{"formula": "hexagonal GeSe", "sg": "P63/mmc, no. 194", "xc": "WC", "density of states within about 0.2 eV of the Fermi level [states/eV per atom]": 0.153, "mean Fermi velocity [10⁵ m/s]": 6.181}
{"formula": "rhombohedral ordered Sn0.125Si0.875", "sg": "R3m, no. 160", "case": "-3% biaxial strain in the (0001) plane", "xc": "GFN1-xTB (tight binding)", "volume [Å³/atom]": 22.2}
{"formula": "monoclinic C3H5N2NaO4S", "sg": "P21/c, no. 14", "xc": "r²SCAN+rVV10", "elastic constant (C11) [GPa]": 74.5, "elastic constant (C12) [GPa]": 18.8, "elastic constant (C13) [GPa]": 13.2, "elastic constant (C22) [GPa]": 27.6, "elastic constant (C23) [GPa]": 19.1, "elastic constant (C33) [GPa]": 33.7}
{"formula": "monoclinic Rb2Ge2S5", "sg": "C2/c, no. 15", "case": "at 300 K", "xc": "r²SCAN+rVV10", "lattice thermal conductivity (a) [W/(m K)]": 0.45, "lattice thermal conductivity (b) [W/(m K)]": 0.37, "lattice thermal conductivity (c) [W/(m K)]": 0.40}
{"formula": "amorphous In79Sn13Ga8 oxide", "xc": "r²SCAN+rVV10", "remark": "a learned potential made the glass", "harmonic heat capacity (100 K) [J/(g K)]": 0.165, "harmonic heat capacity (150 K) [J/(g K)]": 0.240, "harmonic heat capacity (200 K) [J/(g K)]": 0.297, "harmonic heat capacity (250 K) [J/(g K)]": 0.339, "harmonic heat capacity (300 K) [J/(g K)]": 0.368, "harmonic heat capacity (400 K) [J/(g K)]": 0.405}
{"formula": "K2Ca6Si4O15", "sg": "P2/c", "case": "P on Si's site, site 4g at 0.27 0.25 0.93", "xc": "r²SCAN with HSE06 band edges", "unpaired electrons (charge +1)": 0.00, "unpaired electrons (charge 0)": 1, "unpaired electrons (charge -1)": 0.00}
{"formula": "hexagonal Sr3AlN3(0001) surface", "sg": "P63/m, no. 176", "xc": "the study of adsorption in HSE06 (starting from r²SCAN+rVV10's structures)", "adsorption energy of S by HSE06 [eV]": -1.12}
{"formula": "trigonal Li14P2O3N6", "sg": "P-3, no. 147", "xc": "r2SCAN meta-GGA", "energy above hull [meV/atom]": 0.0, "cohesive energy [eV/atom]": 3.93, "density [g/cm³]": 2.21}
{"formula": "tetragonal Sc4Sb2PS", "sg": "P4/mmm, no. 123", "xc": "GGA-PBEsol", "elastic constant C33 [GPa]": 198.8, "elastic constant C44 [GPa]": 34.72, "Poisson's ratio (Hill average)": 0.252, "longitudinal speed of sound in a polycrystal [km/s]": 5.651, "transverse speed of sound in a polycrystal [km/s]": 3.254, "elastic Debye temperature [K]": 388.6}
{"formula": "tetragonal BaFe2C2", "sg": "I4/mmm, no. 139", "xc": "GGA-PBEsol", "lowest optical phonon at the zone centre (negative if imaginary) [cm⁻¹]": 91.38}
{"formula": "rhombohedral In2O3", "xc": "HSE06 hybrid DFT", "theoretical band gap [eV]": 2.74, "lab value": "band gap = 3.0 eV (corundum type, approximate)"}
{"formula": "monoclinic UB2O6", "sg": "C2/c, no. 15", "case": "electron carriers", "xc": "HSE06+SOC", "remark": "The electrons are so heavy that they may hop rather than move in bands, which the calculation assumes", "Seebeck coefficient at 300 K (doping 1e+18 per cm³) [μV/K]": -907, "Seebeck coefficient at 300 K (doping 1e+19 per cm³) [μV/K]": -709, "Seebeck coefficient at 300 K (doping 1e+20 per cm³) [μV/K]": -510, "Seebeck coefficient at 300 K (doping 1e+21 per cm³) [μV/K]": -313}